First-principles data

r2SCAN+rVV10 gives SnCdTl2Te4 (I-42m) a wavenumber of the softest optical phonon of 25 1/cm, a highest Γ-point phonon frequency including LO–TO splitting of 194 1/cm and a frequency ω for in-phase motion of thallium and its periodic copies of 38 1/cm.
r2SCAN predicts that Pd18Sr2Sb3P7 (P3m1) has a wavenumber of the softest optical phonon of 18 1/cm, a frequency of the highest optical mode at q = 0 neglecting LO–TO splitting of 430 1/cm and a frequency ω for in-phase motion of strontium and its periodic copies of 44 1/cm.
r2SCAN+rVV10 gives ScTlSe2 (R-3m) a wavenumber of the softest optical phonon of 48 1/cm, a highest Γ-point phonon frequency including LO–TO splitting of 296 1/cm and a total bandwidth of hyperbolic dispersion of 159 1/cm.
r2SCAN+rVV10 predicts that ZrBr2Cl2 (Cmmm) has a wavenumber of the softest optical phonon of 20 1/cm and a highest Γ-point phonon frequency including LO–TO splitting of 423 1/cm.
r2SCAN+rVV10 gives KSn3SbTe5 (R3m) a wavenumber of the softest optical phonon of 31 1/cm and a highest Γ-point phonon frequency including LO–TO splitting of 162 1/cm.
r2SCAN+rVV10 gives AlNaSiSe4 (I222) a wavenumber of the softest optical phonon of 40 1/cm, a highest Γ-point phonon frequency including LO–TO splitting of 469 1/cm and a frequency ω for in-phase motion of sodium and its periodic copies of 100 1/cm.
r2SCAN+rVV10 predicts that MgNa2F4 (Pbam) has a wavenumber of the softest optical phonon of 100 1/cm, a highest Γ-point phonon frequency including LO–TO splitting of 584 1/cm, a total bandwidth of hyperbolic dispersion of 316 1/cm and a lowest polar phonon frequency of 100 1/cm.
r2SCAN+rVV10 gives TaTiLaO6 (Cm) a wavenumber of the softest optical phonon of 96 1/cm, a highest Γ-point phonon frequency including LO–TO splitting of 832 1/cm, a total bandwidth of hyperbolic dispersion of 577 1/cm and a lowest polar phonon frequency of 104 1/cm.
r2SCAN+rVV10 gives Na2Se2 (P63/mmc) a wavenumber of the softest optical phonon of 47 1/cm, a highest Γ-point phonon frequency including LO–TO splitting of 252 1/cm and a frequency ω for in-phase motion of sodium and its periodic copies of 162 1/cm.
r2SCAN+rVV10 predicts that elpasolite BiAgCs2Cl6 has a wavenumber of the softest optical phonon of 9 1/cm and a maximum phonon frequency ω_max of 286 1/cm.
r2SCAN+rVV10 gives BaHfSe3 (Pnma) a wavenumber of the softest optical phonon of 35 1/cm and a highest Γ-point phonon frequency including LO–TO splitting of 256 1/cm.
r2SCAN+rVV10 gives YNaS2 (R-3m) a wavenumber of the softest optical phonon of 135 1/cm, a highest Γ-point phonon frequency including LO–TO splitting of 337 1/cm and a frequency ω for in-phase motion of sodium and its periodic copies of 162 1/cm.
r2SCAN+rVV10 predicts that Sn2K2O3 (I213) has a wavenumber of the softest optical phonon of 81 1/cm, a highest Γ-point phonon frequency including LO–TO splitting of 706 1/cm and a frequency ω for in-phase motion of potassium and its periodic copies of 139 1/cm.
r2SCAN+rVV10 predicts that Li2TeCl6 (Pnnm) has a wavenumber of the softest optical phonon of 46 1/cm, a lowest polar phonon frequency of 46 1/cm and a spectral width with ε′ < 0 between 30 and 330 cm⁻¹ of 91 1/cm.
r2SCAN+D4 predicts that BiLi3Se2Br2 (R-3m) has a wavenumber of the softest optical phonon of 40 1/cm, a highest Γ-point phonon frequency including LO–TO splitting of 330 1/cm, a total bandwidth of hyperbolic dispersion of 109 1/cm and a lowest polar phonon frequency of 40 1/cm.
r2SCAN+rVV10 gives Bi(BF4)F2 (P21) a wavenumber of the softest optical phonon of 34 1/cm, a highest Γ-point phonon frequency including LO–TO splitting of 1215 1/cm, a total bandwidth of hyperbolic dispersion of 532 1/cm and a lowest polar phonon frequency of 73 1/cm.